Simulation summary

Formula  Symmetry  Theory  Result
Sr2Pt4Ga3Sn  P-4m2, no. 115  r2SCAN  electronic DOS at the Fermi energy 0.45 per eV per atom
GaSiSb  P-3m1  PBEsol  minimum optical phonon frequency ω_min at the Γ point (imaginary modes negative) 39.93 cm^-1
Sr2TeF2  I4/mmm, no. 139  r2SCAN  √⟨u_c²⟩ of Sr at 298 K 0.099 angstrom; Sr RMS displacement ⊥ c at 298 K 0.096 angstrom; √⟨u_c²⟩ of Te at 298 K 0.110 angstrom; Te RMS displacement ⊥ c at 298 K 0.100 angstrom; √⟨u_c²⟩ of F at 298 K 0.109 angstrom; F RMS displacement ⊥ c at 298 K 0.104 angstrom
AuZn2Ga8  C2/m  r2SCAN  worst-axis resistivity scaling figure of merit ρ0 × λ 20.2 ×10⁻¹⁶ Ω m²